Calculated properties

When PtLaSi (space group P2₁3) is calculated with r2SCAN, the plasma frequency ωp is 1.64 eV, the Fermi velocity vF (rms) is 2.24 ×10⁵ m/s and the interconnect figure of merit ρλ is 45.0 ×10⁻¹⁶ Ω m².

We ran r2SCAN on the 193Ir Mössbauer spectrum of CeIr2P2 (space group P4/nmm) and found that its mean isomer shift δ with respect to metallic iridium is -0.12 mm/s.

When InK₃Rb₂I₆ (space group C2/m) is calculated with r²SCAN+rVV10, the hole effective mass mh* at 23° from [001] is 1.9 m₀, the hole effective mass at 10° from [101] is 3.5 m₀ and the mh* (∥ b) is 4.2 m₀.

We ran PBEsol on GaCd₂AgSe₄ (space group I-42m) and found that its compression modulus is 56 GPa.

When RbVF4·2H2O (space group C2/c) is calculated with r²SCAN+U, the electron effective mass for density of states calculations is 34 m₀, the electron effective density of states (Nc) at room temperature is 4.9e+21 cm^-3, the energy distance to the next-lowest conduction band with the same spin orientation is 0.00 eV, the absolute energy difference between the majority- and minority-spin conduction band edges is 1.25 eV, the m*_DOS,h is 24 m₀ and the effective density of states in the valence band at room temperature is 3e+21 cm^-3.

When ReMg₂LiN₄ (space group Pmn2₁) is calculated with r2SCAN, the root-mean-square displacement of Li along one axis at 0 K is 0.086 angstrom, the root-mean-square displacement of Mg along one axis at 0 K is 0.052 angstrom, the root-mean-square displacement of Re along one axis at 0 K is 0.027 angstrom and the root-mean-square displacement of N along one axis at 0 K is 0.055 angstrom.

We ran HSE06 on Ta₂SrBa₃O₉ (space group P-3m1) (biaxially strained by -1.2% in the (10-10) plane) and found that its lowest optical phonon frequency at Γ (imaginary shown as negative) is -101.0 cm^-1.

We ran r²SCAN+U+rVV10 on MnCaKCl₅ (space group C2/c) and found that its magnetic moment per atom is 0.62 μ_B/atom.

When AmFeCuBaO₅ (space group P4mm) is calculated with r²SCAN+U, the closest Fe–O contact distance is 1.85 angstrom, the closest Cu–O contact distance is 1.96 angstrom, the closest Am–O contact distance is 2.44 angstrom and the closest Ba–O contact distance is 2.78 angstrom.

When a dilute Cu dopant in Ta₂HfC₃ (space group P-3m1) is calculated with r2SCAN, the solution energy of Cu is 2.61 eV, the enthalpy of solution of Cu at saturation is 2.61 eV, the lattice volume change per dissolved copper atom is 8.8 Å^3 and the ΔH_sol(saturation) − ΔH_sol(elemental reference) is 0.00 eV.

When Ag₂Ta (space group P6/mmm) is calculated with SOGGA, the density of states within about 0.4 eV of the Fermi energy is 0.342 states/eV per atom.

When LiGaCl₄ (lithium tetrachlorogallate) (space group P2₁/c) is calculated with r2SCAN, the magnitude of e²qQ/h at the Ga site is 11.4 MHz and the highest-frequency Ga NQR line is 6.32 MHz.

When TbAsSe (space group Pnma) is calculated with r2SCAN, the interband contribution to ε2 at 3 eV is 6.8 and the interband contribution to ε2 at 5 eV is 10.

We ran MS2 on BaGeSb (space group P-6m2) (remark: doubtful) and found that its density of states within about 0.2 eV of the Fermi energy is 0.486 states/eV per atom and its average vF is 6.328 10⁵ m/s.

When Ru(0001) on IrO2(101) (rutile structure) is calculated with r²SCAN+rVV10, the metal–substrate distance is 1.64 angstrom.

When InZn₂Sr₂ (space group Cmmm) is calculated with r2SCAN, the plasma frequency ωp is 4.74 eV, the Fermi velocity vF (rms) is 7.04 ×10⁵ m/s, the interconnect figure of merit ρλ is 16.2 ×10⁻¹⁶ Ω m², the smallest principal plasma frequency is 2.81 eV, the maximum Drude plasma frequency is 5.46 eV and the product of bulk resistivity and mean free path (ρ0λ) along the optimal axis is 12.1 ×10⁻¹⁶ Ω m².

We ran r2SCAN on Ga₄Pd₂Sr₃ (space group C2/m) and found that its shear modulus is 20.2 GPa, its elastic modulus is 53.4 GPa, its Poisson ratio is 0.32, its D_calc is 5.61 g cm⁻³, its bulk modulus −V(∂P/∂V) is 43.6 GPa and its universal anisotropic index is 1.3.

When AuF₂ (gold difluoride) (space group I4/mcm) is calculated with r²SCAN shifted to the HSE06 gap + spin-orbit coupling, the calculated absorption onset energy minus bandgap is 0.08 eV, the direct absorption onset at α = 10 μm⁻¹ is 1.96 eV, the direct absorption coefficient at 589 nm is 28 per μm and the maximum theoretical PV efficiency for a 0.5-micrometer-thick absorber (direct absorption only) is 27.1 %.

We ran r2SCAN on Ru₄HfY₃ (space group P4/mmm) and found that its EFG tensor eigenvalue Vzz for Hf is 5.81 ×10²¹ V/m², its EFG asymmetry parameter η at the Hf site is 0.00, its magnitude of e²qQ/h at the Hf site is 474 MHz and its highest-frequency Hf NQR line is 102 MHz.

When the interface between Ni₂Si and Si(100), with interfacial Ge is calculated with r2SCAN, the areal energy density of the interface is 1.12 J m-2.

We ran r2SCAN on SrB₄Se₇ (space group Pmn2₁) and found that its shear modulus is 40.9 GPa, its elastic modulus is 98.5 GPa, its Poisson ratio is 0.20, its D_calc is 4.89 g cm⁻³, its bulk modulus −V(∂P/∂V) is 55.2 GPa and its universal anisotropic index is 0.15.

We ran HSE06+D3(BJ) on Zr₂SnS₂Se₄ (space group C2) (constrained to the SnPt₂S₂Se₄ lattice) and found that its calculated energy gap is 0.00 eV.

We ran r²SCAN+rVV10 on BSF (space group P21/m) and found that its elastic modulus c44 is 2.5 GPa, its elastic modulus c55 is 3.1 GPa, its elastic modulus c66 is 11.0 GPa, its elastic modulus c15 is 2.0 GPa, its elastic modulus c25 is 0.5 GPa and its elastic modulus c35 is -2.1 GPa.

When L12 Pd₃Pt is calculated with HSE12s, the lowest optical phonon frequency at Γ (imaginary shown as negative) is 136.4 cm^-1.

When Fm-3m Au(100)/P4/nmm CaHI(001) is calculated with r²SCAN+rVV10 (remark: this method failed a lab check: work of separation), the separation work is 0.44 J m-2.

When Sr₃SbO₆ (space group R-3) is calculated with r2SCAN, the closest Sb–O contact distance is 1.98 angstrom and the closest Sr–O contact distance is 2.44 angstrom.

When HfLiSbS₄ (space group Imma) is calculated with HSE06, the calculated energy gap is 1.25 eV.

When CrRhAs (space group P-62m) is calculated with r2SCAN, the magnetic moment per atom is 0.00 μ_B/atom.

When hole-type charge carriers in K₃B₁₂H₁₂I (space group R-3m) is calculated with r²SCAN + spin-orbit coupling, the peak τ-scaled power factor σS²/τ at room temperature is 10 ×10¹⁰ W/(m K² s), the peak τ-scaled power factor σS²/τ at 600 K is 10 ×10¹⁰ W/(m K² s) and the peak τ-scaled power factor σS²/τ at 900 K is 9.1 ×10¹⁰ W/(m K² s).

We ran r²SCAN with HSE06 band edges on a sulfur dopant on a phosphorus site in Sr₃BO₃P (space group P6₃/mmc) (in the growth regime where the defect forms most readily) (remark: further charges may be stable) and found that its energy of formation for net charge +1 with the electron chemical potential at the VBM is -1.14 eV.

When the nitrogen-tin pair (N_O–Sn_In) in InGaZnO₄ (IGZO) (space group P2/m) (ordered alloy phase) is calculated with HSE06, the spin magnetic moment in the +1 charge state is 1 Bohr magnetons and the spin magnetic moment in the 0 charge state is 0 Bohr magnetons.

We ran r2SCAN on Al₂NiGd (space group Cmcm) and found that its Gd local moment is 7.10 Bohr magnetons and its Ni local moment is -0.06 Bohr magnetons.